DFT results

We ran HSE on Fe4 Hg1 Ta1 (space group F-43m) and found that its volume of the conventional unit cell is 350.6 Å³ and its number of formula units Z is 4.
We ran PET-OMat-S (machine-learned potential) on As2 Ge1 S2 Te2 (space group I-4m2) and found that its unit cell volume (14 atoms) is 335.4 Å³.
We ran SevenNet-0 (machine-learned potential) on Ruddlesden–Popper Ba3Sn2O7 and found that its cell volume (Z = 2) is 386.4 Å³.
We ran r2SCAN+rVV10 on SnCl3F3Si (space group C2/m) and found that its cell volume V (32 atoms) is 731.5 Å³.
We ran SCAN+rVV10 on Co4 Pt1 Ti1 (space group F-43m) (remark: doubtful) and found that its conventional cell volume (Z = 4) is 286.8 Å³.
When As1 K1 Se2 (space group Ama2) is calculated with r²SCAN, the cell volume (Z = 4) is 558.9 Å³.
We ran r²SCAN on F6 Lu1 Rh1 (space group Fm-3m) and found that its cell volume (32 atoms) is 547.2 Å³ and its volume per atom is 17.10 Å³.
We ran SevenNet-0+D3(BJ) (machine-learned potential) on Cl3 Cs1 Ge1 (space group R3m) and found that its unit-cell volume (hexagonal axes) is 455.0 Å³ and its number of atoms in the cell is 15.
We ran GGA-PBEsol on Cr1 N6 Nb1 Ti4 (space group P-3m1) and found that its conventional cell volume is 112.2 Å³, its number of formula units Z is 1 and its volume per atom is 9.350 Å³.
We ran r²SCAN on Au1 La1 Se2 (space group C2/m) and found that its unit cell volume is 244.6 Å³ and its number of atoms in the cell is 8.
We ran SevenNet-0 (machine-learned potential) on Ge1 Hf2 Si3 Ta6 (space group C2) and found that its volume of the unit cell is 408.8 Å³, its number of atoms in the cell is 24 and its volume per atom is 17.03 Å³.
When Ga4SbPBi2 (space group I-4) is calculated with B3LYP, the cell volume (16 atoms) is 469.9 Å³.